First-principles data

Within the Bethe-Salpeter equation (on r2SCAN's bands, from HSE06's gap), ordered In₀.₅Ga₀.₅F₃ (R-3, #148) (gap: HSE06) is found to have a first bright exciton energy (based on the HSE06 gap) of 5.90 eV.